First-principles data

BH in Fmmm | anisotropic Eliashberg theory in r2SCAN | anisotropic Migdal–Eliashberg critical temperature T<sub>c</sub> calculated with r²SCAN 0.0 K
ZrCuSi2 in P4/nmm | anisotropic Eliashberg theory in r2SCAN | anisotropic Migdal–Eliashberg critical temperature T<sub>c</sub> calculated with r²SCAN 0.4 K
hexagonal LuRh<sub>3</sub>B<sub>2</sub> in P6/mmm | anisotropic Eliashberg theory in r2SCAN | anisotropic Migdal–Eliashberg critical temperature T<sub>c</sub> calculated with r²SCAN 7.2 K